LaBS3 in P21/m, No. 11 / r2SCAN meta-GGA / C_v(50 K) 32.5 J/(mol K) / C_v(100 K) 62.5 J/(mol K) / C_v(200 K) 89.5 J/(mol K) / C_v(298 K) 102.0 J/(mol K) / C_v(600 K) 117.0 J/(mol K) / C_v(1000 K) 121.5 J/(mol K)
KLiThSe3 in Cmcm / r²SCAN+rVV10 / C_v(50 K) 58.8 J/(mol K) / C_v(100 K) 102.6 J/(mol K) / C_v(200 K) 131.4 J/(mol K) / C_v(298 K) 140.4 J/(mol K) / C_v(600 K) 147.0 J/(mol K) / C_v(1000 K) 148.8 J/(mol K)
Ba3ZnRu2O9 in P63/mmc / r2SCAN meta-GGA / C_v(50 K) 69 J/(mol K) / C_v(100 K) 156 J/(mol K) / C_v(200 K) 258 J/(mol K) / C_v(298 K) 306 J/(mol K) / C_v(600 K) 354 J/(mol K) / C_v(1000 K) 366 J/(mol K)
dichromium nitride (Cr2N) in P-31m, No. 162 / r2SCAN meta-GGA / C_v(50 K) 5.1 J/(mol K) / C_v(100 K) 22.8 J/(mol K) / C_v(200 K) 47.1 J/(mol K) / C_v(298 K) 58.8 J/(mol K) / C_v(600 K) 69.9 J/(mol K) / C_v(1000 K) 72.9 J/(mol K) [lab value: heat capacity 17.23 cal/(mol K) (293 K)]